Simulation summary

r²SCAN predicts that Mg4PdBi (space group C2/c) has an unscreened free-carrier plasma energy ħω_p of 3.54 eV, a smallest principal value of unscreened ħω_p of 2.88 eV, an energy of the lowest-lying plasmon of 11.30 eV, a −ε1/ε2 at 633 nm of 0.31, a solar absorptance at zero transmittance of 36 % and a T_lum (film thickness 10 nm) of 20 %.
r²SCAN predicts that Ba3SrPd (space group Pm-3m) has an unscreened free-carrier plasma energy ħω_p of 2.46 eV, an energy of the lowest-lying plasmon of 5.34 eV, a −ε1/ε2 at 633 nm of 0.94, a solar absorptance at zero transmittance of 45 %, a T_lum (film thickness 10 nm) of 60 % and an average interband ε₂ between 800 and 2500 nm of 24.
r²SCAN predicts that SrPtAl9 (space group P63/mmc) has an unscreened free-carrier plasma energy ħω_p of 4.16 eV, a smallest principal value of unscreened ħω_p of 3.97 eV, an energy of the lowest-lying plasmon of 14.85 eV, a −ε1/ε2 at 633 nm of 0.22, a solar absorptance at zero transmittance of 33 % and a T_lum (film thickness 10 nm) of 13 %.
r²SCAN gives InAl5 (space group C2/m) an unscreened free-carrier plasma energy ħω_p of 10.61 eV, a smallest principal value of unscreened ħω_p of 10.41 eV, an energy of the lowest-lying plasmon of 14.34 eV, a −ε1/ε2 at 633 nm of 2.5, a solar absorptance at zero transmittance of 8 % and a T_lum (film thickness 10 nm) of 8 %.
r²SCAN gives Sr3ZnAl3Ge2 (space group P-62m) an unscreened free-carrier plasma energy ħω_p of 2.99 eV, a smallest principal value of unscreened ħω_p of 2.85 eV, an energy of the lowest-lying plasmon of 12.67 eV, a −ε1/ε2 at 633 nm of 0.04, a solar absorptance at zero transmittance of 42 % and a T_lum (film thickness 10 nm) of 19 %.
r²SCAN gives Ni2TiIn (space group P4/mmm) an unscreened free-carrier plasma energy ħω_p of 4.10 eV, a smallest principal value of unscreened ħω_p of 3.06 eV, an energy of the lowest-lying plasmon of 13.76 eV, a solar absorptance at zero transmittance of 47 %, a T_lum (film thickness 10 nm) of 24 % and a width of the energy range where the principal components of Re ε differ in sign of 0.00 eV.
r2SCAN+rVV10 gives SrCa2LaSe4 (space group P2/m) an unscreened free-carrier plasma energy ħω_p of 3.12 eV, a smallest principal value of unscreened ħω_p of 2.92 eV, an energy of the lowest-lying plasmon of 1.27 eV, an interband absorption onset energy of 1.41 eV, a spectral width of the transmission window above the plasmon of 0.14 eV and a solar absorptance at zero transmittance of 74 %.
r²SCAN predicts that NbGa2 (space group I41/amd) has an unscreened free-carrier plasma energy ħω_p of 2.54 eV, a smallest principal value of unscreened ħω_p of 1.84 eV, an energy of the lowest-lying plasmon of 17.45 eV, a −ε1/ε2 at 633 nm of 0.02, a solar absorptance at zero transmittance of 45 % and a T_lum (film thickness 10 nm) of 25 %.
r²SCAN predicts that Ir3Zn (space group I4/mmm) has an unscreened free-carrier plasma energy ħω_p of 5.13 eV, a smallest principal value of unscreened ħω_p of 4.06 eV, a −ε1/ε2 at 633 nm of 0.13, a solar absorptance at zero transmittance of 33 %, a T_lum (film thickness 10 nm) of 11 % and a width of the energy range where the principal components of Re ε differ in sign of 0.00 eV.
r²SCAN predicts that ScMgB4 (space group Immm) has an unscreened free-carrier plasma energy ħω_p of 3.54 eV, a smallest principal value of unscreened ħω_p of 2.61 eV, an energy of the lowest-lying plasmon of 19.99 eV, a solar absorptance at zero transmittance of 53 %, a T_lum (film thickness 10 nm) of 36 % and a width of the energy range where the principal components of Re ε differ in sign of 0.25 eV.
r²SCAN gives Nb5AlAs2 (space group I4/mcm) an unscreened free-carrier plasma energy ħω_p of 3.15 eV, a smallest principal value of unscreened ħω_p of 2.85 eV, an energy of the lowest-lying plasmon of 20.69 eV, a solar absorptance at zero transmittance of 41 %, a T_lum (film thickness 10 nm) of 18 % and a width of the energy range where the principal components of Re ε differ in sign of 0.00 eV.
r²SCAN predicts that La2MgAg3Al4 (space group P-4m2) has an unscreened free-carrier plasma energy ħω_p of 4.46 eV, a smallest principal value of unscreened ħω_p of 3.77 eV, an energy of the lowest-lying plasmon of 11.84 eV, a −ε1/ε2 at 633 nm of 0.13, a solar absorptance at zero transmittance of 40 % and a T_lum (film thickness 10 nm) of 29 %.